First-principles data

At the r2SCAN+U level, CuLi4P6O18 [P1, #1] shows a net magnetic moment of 1.00 μB per formula unit.
At the r²SCAN level, Hg8CrP15 [P3m1, #156] shows a net magnetic moment of 0.00 μB per formula unit.